Formula & Symmetry & Method & Remark & Magnetic moment [μB/atom] \\
\hline
Ni3In4Ga3 & Im-3m & r2SCAN & - & 0.00 \\
Eu(PF6)Cl & R3m & r2SCAN+rVV10 & the magnetic order is undecided & 0.78 \\
Ni$_{2}$Co$_{3}$La & Cmmm & r2SCAN & - & 0.88 \\
LaMn2Ni3 & P6/mmm & r2SCAN & the magnetic order is undecided & 1.44 \\
PtPdSc$_{2}$ & Fm$\bar{3}$m & r2SCAN & - & 0.00 \\
AlLi$_{2}$Ge & F$\bar{4}$3m & r2SCAN & - & 0.00 \\
TlLiS & P4/nmm & r2SCAN & - & 0.00 \\
PtSbS & P2$_{1}$3 & r2SCAN+rVV10 & - & 0.00 \\